Computed values

monoclinic CaHf(PO4)2 (space group No. 12) / an optimally tuned hybrid (PBE-based) / optimally tuned short-range exact-exchange fraction 36.8 % / ⟨r²⟩ − ⟨r⟩² of the Wannier function used for tuning 0.94 Å²